| crystal | space group | case | functional | remark | result |
|---|---|---|---|---|---|
| LaIrH6 | R-3m | (11-20)-plane biaxial strain: +1.2% | hybrid DFT (HSE06) | - | calculated band gap 3.44 eV |
| Nb2V3Mo3 | Immm | - | DFT (r2SCAN) | - | Vzz(Nb) -4.68 ×10²¹ V/m²; electric field gradient asymmetry η at the niobium nucleus 0.92; Nb quadrupolar coupling magnitude 36.2 MHz; Nb NQR frequency ν_NQR (highest line) 5.60 MHz |
| BaAu2 | I41/amd | - | DFT (r2SCAN) | - | formation energy per atom -0.80 eV atom⁻¹ |
| CaPtGa | P63/mmc | - | DFT (PBEsol) | without LO-TO splitting | highest optical phonon frequency at Γ 218 cm^-1 |